DFT results

rhombohedral Pb4ZnSe5 in No. 166
functional: PET-MAD-S 1.6 (machine-learned potential)
unit-cell volume (hexagonal axes, Z = 3): 814.0 Å³
volume per atom: 27.13 Å³

rhombohedral CoBiO in No. 166
functional: PBEsol
unit-cell volume (hexagonal axes): 284.9 Å³
number of formula units Z: 6

rhombohedral Ca2Mg14Ag3 in No. 166
functional: PBEsol
unit-cell volume (hexagonal axes): 1284 Å³
number of formula units Z: 3

orthorhombic Pd3In in No. 71
functional: r2SCAN
unit-cell volume (Z = 2): 127.9 Å³

cubic PdAl2 in No. 225
functional: HSEsol
unit-cell volume (12 atoms): 202.0 Å³

MnNiCl2I2 in Cm
functional: rev-vdW-DF2
unit-cell volume (12 atoms): 308.7 Å³

tetragonal Rb5AgO2Te in No. 123
functional: PBEsol
unit-cell volume (Z = 1): 298.5 Å³
volume per atom: 33.17 Å³

trigonal EuCd2P2 in No. 164
functional: PBEsol
unit-cell volume: 109.9 Å³
number of atoms in the cell: 5
volume per atom: 21.99 Å³

trigonal Cu2FeAlO4 in No. 164
functional: PBEsol
unit-cell volume (Z = 1): 78.47 Å³

orthorhombic CS2 in No. 64
functional: LDA
remark: doubtful: it relaxed to a cell whose proportions differ from the given one's by over 8%
unit-cell volume: 257.5 Å³
number of formula units Z: 4

triclinic Mg5Ga6O14 in No. 2
functional: r2SCAN
unit-cell volume: 497.5 Å³
number of formula units Z: 2
volume per atom: 9.950 Å³

RuAl7 in P-1
functional: PET-OMAD-S (machine-learned potential)
unit-cell volume: 120.2 Å³
number of formula units Z: 1

orthorhombic Ta2Nb2AsN3 in No. 25
functional: BEEF-vdW
unit-cell volume (Z = 1): 100.9 Å³
volume per atom: 12.62 Å³

monoclinic CuHg2InSe4 in No. 8
functional: HSE06
unit-cell volume: 434.2 Å³
number of formula units Z: 2

orthorhombic GdMnAl4 in No. 63
functional: r2SCAN
unit-cell volume (Z = 4): 436.8 Å³

monoclinic Ba3Pd7In2 in No. 12
functional: PET-MAD-S 1.6 (machine-learned potential)
unit-cell volume (24 atoms): 525.8 Å³
volume per atom: 21.91 Å³

orthorhombic CaLaGa3O7 in No. 35
functional: r2SCAN
unit-cell volume (48 atoms): 665.8 Å³

monoclinic Co2Al3Ni3 in No. 6
functional: r2SCAN
unit-cell volume (Z = 1): 92.85 Å³

monoclinic C3H7N2O4PS in No. 14
functional: r²SCAN+rVV10
unit-cell volume (72 atoms): 758.9 Å³

tetragonal Cs2PdI6 in No. 139
functional: PET-MAD-S 1.6 (machine-learned potential)
unit-cell volume: 756.1 Å³
number of atoms in the cell: 18
volume per atom: 42.00 Å³

tetragonal Fr2NiH4 in No. 139
functional: HSE06
unit-cell volume: 344.8 Å³
number of atoms in the cell: 14

monoclinic CaHgOCl2 in No. 11
functional: r²SCAN+rVV10
unit-cell volume (Z = 2): 226.6 Å³

hexagonal Sc2TiO in No. 194
functional: MACE-MPA-0 (machine-learned potential)
unit-cell volume (Z = 2): 127.9 Å³

monoclinic CoRu3Ga in No. 8
functional: r2SCAN
unit-cell volume: 263.2 Å³
number of formula units Z: 4

orthorhombic KAgO in No. 67
functional: r2SCAN
unit-cell volume (12 atoms): 239.4 Å³

OsBe2 in P63/mmc
functional: r2SCAN
unit-cell volume: 114.8 Å³
number of atoms in the cell: 12
volume per atom: 9.570 Å³

hexagonal Be4B6O12S in No. 186
functional: r2SCAN
unit-cell volume: 414.5 Å³
number of formula units Z: 2

monoclinic CaMg2(CO3)3 in No. 9
functional: r2SCAN
unit-cell volume: 630.6 Å³
number of atoms in the cell: 60

orthorhombic Y3NiSi3 in No. 44
functional: r2SCAN
unit-cell volume: 284.9 Å³
number of formula units Z: 2

Sr2TiNbO6 in I4/m
functional: MACE-MPA-0 (machine-learned potential)
unit-cell volume (20 atoms): 258.2 Å³
volume per atom: 12.91 Å³

CdBe3S4 in R3m
functional: r2SCAN
unit-cell volume (hexagonal axes, Z = 3): 403.7 Å³

triclinic RbNa2MnCl6 in No. 1
functional: r²SCAN+U+rVV10
unit-cell volume (10 atoms): 260.2 Å³